[r2SCAN+rVV10] KF₂ (R-3m): cell volume V (hexagonal axes) = 141.4 Å³, number of formula units Z = 3, volume per atom = 15.71 Å³
[HSE06] La₅Y₃O₁₂ (I2₁3): volume of the unit cell = 1348 Å³, number of atoms in the cell = 80
[MACE-MPA-0 (machine-learned potential)] MnV₂B₄ (Immm): volume of the unit cell = 117.9 Å³, number of formula units Z = 2
[SevenNet-0 (machine-learned potential)] Ta₅Rh₂ (I4/mmm): cell volume V (Z = 2) = 242.4 Å³, volume per atom = 17.31 Å³
[PBEsol] Sn2Ge5Se7 (C2/m): cell volume V = 641.0 Å³, number of atoms in the cell = 28
[r2SCAN+D3(BJ)] BiSbSeTe₂ (R3m): unit cell volume (hexagonal axes) = 477.9 Å³, number of formula units Z = 3
[MACE-MPA-0 (machine-learned potential)] Ba₂CuO₃ (Immm): volume of the unit cell = 210.2 Å³, number of atoms in the cell = 12
[r2SCAN] CuO (copper monoxide) (P4₂/mmc): volume of the unit cell = 43.04 Å³, number of formula units Z = 2